La5MgGa4 intermetallic [P4/mmm]; DFT (r2SCAN); EFG Vzz (Mg): 0.63 ×10²¹ V/m²; quadrupole asymmetry parameter for magnesium: 0.00; Mg quadrupolar coupling constant CQ (absolute value): 3.02 MHz; max. NQR freq. (Mg): 0.907 MHz
Ba4PtAu [P4/mmm]; DFT (r2SCAN); EFG Vzz (Ba): -0.94 ×10²¹ V/m²; quadrupole asymmetry parameter for barium: 1; Ba quadrupolar coupling constant CQ (absolute value): 5.35 MHz; max. NQR freq. (Ba): 3.09 MHz
CuSnAsS4 [Imma]; DFT (r2SCAN); EFG Vzz (Cu): -0.72 ×10²¹ V/m²; quadrupole asymmetry parameter for copper: 0.22; Cu quadrupolar coupling constant CQ (absolute value): 3.85 MHz; max. NQR freq. (Cu): 1.94 MHz; EFG Vzz (Sn): -3.57 ×10²¹ V/m²; quadrupole asymmetry parameter for tin: 0.28
TiZn4 [Imma]; DFT (r2SCAN); EFG Vzz (Ti): -2.78 ×10²¹ V/m²; quadrupole asymmetry parameter for titanium: 0.03; Ti quadrupolar coupling constant CQ (absolute value): 16.6 MHz; max. NQR freq. (Ti): 3.56 MHz
SrCoRuO5 [C2/c]; r2SCAN+U; EFG Vzz (Sr): 11.5 ×10²¹ V/m²; quadrupole asymmetry parameter for strontium: 0.11; Sr quadrupolar coupling constant CQ (absolute value): 84.9 MHz; max. NQR freq. (Sr): 14.1 MHz; EFG Vzz (Co): -13.0 ×10²¹ V/m²; quadrupole asymmetry parameter for cobalt: 0.68
La3Ga intermetallic [P21/m]; DFT (r2SCAN); EFG Vzz (Ga): -4.10 ×10²¹ V/m²; quadrupole asymmetry parameter for gallium: 0.49; Ga quadrupolar coupling constant CQ (absolute value): 17.0 MHz; max. NQR freq. (Ga): 8.81 MHz
KZn(CO3)F [P-6c2]; DFT (r2SCAN); EFG Vzz (K): -1.98 ×10²¹ V/m²; quadrupole asymmetry parameter for potassium: 0.00; K quadrupolar coupling constant CQ (absolute value): 2.89 MHz; max. NQR freq. (K): 1.45 MHz; EFG Vzz (Zn): 1.90 ×10²¹ V/m²; quadrupole asymmetry parameter for zinc: 0.00
EuMnI4 [P2/m]; r2SCAN+U+rVV10; EFG Vzz (Eu): -4.45 ×10²¹ V/m²; quadrupole asymmetry parameter for europium: 0.08; Eu quadrupolar coupling constant CQ (absolute value): 97.2 MHz; max. NQR freq. (Eu): 29.1 MHz; EFG Vzz (Mn): 0.62 ×10²¹ V/m²; quadrupole asymmetry parameter for manganese: 0.61